First-principles data

chalcopyrite MgGeAs2 (001)/cubic Ge (100), fit 3
functional: HSE06 hybrid DFT
remark: this method missed its lab check
barrier height for holes going from MgGeAs2 to Ge: -0.51 eV
barrier height for electrons going from Ge to MgGeAs2: 0.30 eV

α-Al2O3 (R-3c), Si on Al's site next to Zn on Al's site
functional: HSE06 hybrid DFT
remark: some electrons of Si_Al–Zn_Al(-4) may be the host's own; Si_Al–Zn_Al(-4) may not be converged; some electrons of Si_Al(-3) may be the host's own
association energy for Fermi level at the conduction band minimum (isolated defects minus complex): -0.61 eV

Hf6N15Sc8Zn (R3m)
functional: r2SCAN meta-GGA
solar absorptance of a flat surface: 41 %
CIELAB a* − b*: 64

NiPt9Sn2 (P4/mmm)
functional: r2SCAN meta-GGA
magnetization: 0.14 T
spin polarisation at the Fermi level: -6 %

Pt2Sn2TiZr (Pm), tin-119 Mössbauer spectra
functional: r2SCAN meta-GGA
average Mössbauer isomer shift (IS) referenced to CaSnO3 or SnO2: 1.47 mm/s

ecandrewsite (O3TiZn), (0001) facet, Zn-terminated, with 3 O beneath, from the bulk band edges
functional: HSE06 hybrid DFT
E_vac − E_VBM: 7.31 eV

SiY2Zn5 (Cmcm)
functional: r²SCAN+rVV10
modulus of elasticity in shear: 61 GPa
Young's modulus: 151 GPa

CdMg5O6 (C2/m), 300 K
functional: r2SCAN meta-GGA
third-order force as a percentage of the second-order force for classical thermal displacements: 14
percent of heat-carrying phonon scattering due to four-phonon processes: 7

ZnAu2F8 (P21/c), Cl on F's site, site 4e at 0.44 0.7 0.28
functional: r²SCAN with HSE06 band edges
trap level E_t − E_v (+/0): 1.06 eV
trap depth E_c − E_t (+/0): 2.86 eV

F11OV3 (P1)
functional: r²SCAN+U+rVV10
ρ: 3.45 g/cc

Rb4La3PuSe8 (R-3m)
functional: r²SCAN+rVV10
Pu 5f electron count per atom (filled states): 5.3
centre of gravity of the occupied Pu 5f states with respect to the top of the valence band: -0.58 eV
Se 4p electron count per atom (filled states): 4.8
centre of gravity of the occupied Se 4p states with respect to the top of the valence band: -2.06 eV

GeSbSe (C2/m)
functional: HSE06 hybrid DFT
calculated smallest valence-to-conduction band separation at the same k-point: 1.14 eV